Computed values

According to TPSS, Ni3S2 (nickel subsulphide) in R32 has a volume of the unit cell (hexagonal axes, 15 atoms) of 198.6 Å³ and a volume per atom of 13.24 Å³.